DFT results

compound  symmetry  method  result
RbNa2AsCl6  R-3  SevenNet-l3i5+D3(BJ) (machine-learned potential)  unit cell volume (hexagonal axes, 30 atoms) 903.1 Å³
monoclinic cerium uranium plutonium nitride (CeU3Pu2N6)  C2/m, #12  DFT-r2SCAN  unit cell volume 364.3 Å³; number of formula units Z 2